Computed values

rhombohedral TlBiMg2O6 (space group #146) / r²SCAN / Vzz(Tl) 24.0 ×10²¹ V/m² / asymmetry parameter η of the Tl EFG tensor 0.00 / Vzz(Bi) 9.70 ×10²¹ V/m² / asymmetry parameter η of the Bi EFG tensor 0.00 / modulus of the bismuth nuclear quadrupole coupling e²Qq/h 99.0 MHz / highest NQR transition frequency for Bi 16.5 MHz